First-principles data

- W$_2$ReSSe$_5$ (space group Cm, No. 8), +3% biaxial strain in the (001) plane, other dimensions held: r2SCAN+rVV10 D(E) averaged from about 0.2 eV below to about 0.2 eV above E$_F$ 0.535 states/eV per atom